{"compound": "hexagonal AlScN₂", "space_group": "P6₃mc", "method": "DFT (r2SCAN)", "conventional cell volume [Å³]": 90.56, "number of formula units Z": 2}
{"compound": "monoclinic Pt₃GeSe₅", "space_group": "Cm", "method": "r2SCAN+rVV10", "conventional cell volume [Å³]": 369.5, "number of formula units Z": 2}
{"compound": "Pb2SeTe", "space_group": "P4/mmm", "method": "DFT (PBEsol)", "conventional cell volume (4 atoms) [Å³]": 124.3}
{"compound": "Fe3Sn7", "space_group": "Im-3m", "method": "DFT (r2SCAN)", "conventional cell volume (40 atoms) [Å³]": 839.6, "volume per atom [Å³]": 20.99}
{"compound": "tetragonal GaAlSb₂", "space_group": "P4̄m2", "method": "PET-OMat-S (machine-learned potential)", "conventional cell volume [Å³]": 120.6, "number of formula units Z": 1}
{"compound": "rhombohedral GaNiMg₂O₆", "space_group": "R3", "method": "DFT (PBEsol)", "conventional cell volume (hexagonal axes) [Å³]": 286.9, "number of formula units Z": 3, "volume per atom [Å³]": 9.565}
{"compound": "hexagonal Al₄NbZr", "space_group": "P6/mmm", "method": "HISS+SOC", "conventional cell volume (6 atoms) [Å³]": 101.4, "volume per atom [Å³]": 16.90}
{"compound": "Na4HgP2", "space_group": "R-3m", "method": "DFT (r2SCAN)", "conventional cell volume (hexagonal axes) [Å³]": 548.1, "number of atoms in the cell": 21}
{"compound": "tetragonal AgNb₈", "space_group": "I4/mmm", "method": "hybrid DFT (HSE06)", "conventional cell volume (18 atoms) [Å³]": 321.1}
{"compound": "tetragonal Sc₄AsSe₃", "space_group": "I4/mmm", "method": "r2SCAN+D3(BJ)+SOC", "conventional cell volume (Z = 2) [Å³]": 320.5, "volume per atom [Å³]": 20.03}
{"compound": "YGe3", "space_group": "Cmcm", "method": "DFT (r2SCAN)", "conventional cell volume [Å³]": 330.8, "number of atoms in the cell": 16, "volume per atom [Å³]": 20.68}
{"compound": "tetragonal Rh₂YB₂", "space_group": "I4/mmm", "method": "DFT (r2SCAN)", "conventional cell volume [Å³]": 137.3, "number of formula units Z": 2}